Simulation summary

Crystal; Space group; Functional; Total magnetic moment per atom [μ_B/atom]
AuGa2O4H; R-3m; r2SCAN; 0.00
HfTeSe; P3m1; r2SCAN+D4; 0.00